First-principles data

Within DFT-r2SCAN, alpha-Ta2C is found to have a total spin moment per formula unit of 0.00 μB. ErMnNi4 (space group F-43m, cubic) was studied in DFT-PBEsol, where its magnetic moment equals 8.34 μB per formula unit. Within DFT-PBEsol, spinel LiRh2O4 is found to have a magnetic moment of 0.8 μB per formula unit. VSCl (space group P-3m1, trigonal) was studied in r2SCAN+rVV10 (remark: the magnetic order is undecided), where its total spin moment equals 2.00 μB per formula unit. Sc4AsP3 (space group R-3m) was studied in DFT-r2SCAN, where its magnetic moment equals 0.00 μB per formula unit. Within DFT-HSE06, PbGeF6 (space group R-3, rhombohedral) is found to have a net moment of 0.00 μB/formula unit. UFeSi2 (space group Pnma, orthorhombic) was studied in DFT-r2SCAN, where its total spin moment equals 0.00 μB per formula unit. YFe2O4 (space group R-3m, rhombohedral) was studied in DFT-r2SCAN, where its total magnetic moment equals 0.00 μB per formula unit.